At the r2SCAN level, CaTiC in P-3 shows a unit cell volume (72 atoms) of 1387 Å³ and a volume per atom of 19.27 Å³.

At the PBEsol level, Ag$_2$NaRbTe$_2$ in P-3m1, No. 164 shows a cell volume of 172.0 Å³, a number of formula units Z of 1 and a volume per atom of 28.66 Å³.

According to r2SCAN, AlMo in Pmma, No. 51 has a unit cell volume of 60.63 Å³ and a number of atoms in the cell of 4.

At the r2SCAN+rVV10 level, Zn$_{11}$Mg$_3$O$_{14}$ in R3, No. 146 shows a volume of the conventional unit cell (hexagonal axes) of 802.2 Å³ and a number of atoms in the cell of 84.